CeIrSi (space group P213) / r2SCAN meta-GGA / net spin moment: 0.0 μ_B/atom
ZnUF6 (space group C2/m) / r2SCAN+U / net spin moment: 0.2 μ_B/atom
L12 PtNi3 (space group Pm-3m), shear strain of +3.6% between the [110] and [001] directions / GGA-PBEsol / net spin moment: 0.6 μ_B/atom [lab value: unstrained PtNi3 (Cu3Au type, Pm-3m): saturation moment per atom 0.415 μB (0 K, ordered state)]
ScHfFe2Al4 (space group Pm) / r2SCAN meta-GGA / net spin moment: 0.0 μ_B/atom
MnNi2Pt (space group I-4m2) / r2SCAN meta-GGA / net spin moment: 0.0 μ_B/atom
Ti2CoPd3Ge3 (space group Amm2) / SOGGA / net spin moment: 0.2 μ_B/atom
Li3GdI2Br4 (space group C2) / r2SCAN+rVV10 / net spin moment: 0.7 μ_B/atom
orthorhombic perovskite CaCoO3 / r2SCAN+U / net spin moment: 0.0 μ_B/atom
La6ScMg (space group P4/mmm) / r2SCAN meta-GGA / net spin moment: 0.0 μ_B/atom
Nd2Cu2Cd (space group Cmmm) / GGA-PBEsol (remark: 4f moments left out) / net spin moment: 0.0 μ_B/atom
Ti3Mo3Ga2 (space group R32) / r2SCAN meta-GGA / net spin moment: 0.1 μ_B/atom
BaCoSeSO8 (space group Cm), spins up-up-down / BEEF-vdW / net spin moment: 0.1 μ_B/atom